DFT results

La2Ni3CuGe4 (P-4m2) was studied in r²SCAN, where its imaginary part of the interband dielectric function at 0.5 eV equals 53, its imaginary part of the interband dielectric function at 0.75 eV equals 38, its imaginary part of the interband dielectric function at 1 eV equals 25, its imaginary part of the interband dielectric function at 1.25 eV equals 18, its imaginary part of the interband dielectric function at 1.5 eV equals 15 and its imaginary part of the interband dielectric function at 2 eV equals 11.
Within r²SCAN, Ca5Pt2Au (I4/mcm) is found to have an imaginary part of the interband dielectric function at 3 eV of 4.8 and an imaginary part of the interband dielectric function at 5 eV of 4.6.